{"compound": "InTlS2", "space_group": "R-3m", "method": "r2SCAN", "unit-cell volume (hexagonal axes) [Å³]": 291.0, "number of atoms in the cell": 12}
{"compound": "C24H16CuF6O4", "space_group": "P-1", "method": "r²SCAN+rVV10", "unit-cell volume [Å³]": 491.1, "number of formula units Z": 1}
{"compound": "Mo2SeS3", "space_group": "P3m1", "method": "HSE06+D3", "unit-cell volume [Å³]": 102.9, "number of formula units Z": 1, "volume per atom [Å³]": 17.15}
{"compound": "CuNiRu", "space_group": "Fmm2", "method": "PET-OMat-S (machine-learned potential)", "unit-cell volume [Å³]": 150.4, "number of formula units Z": 4}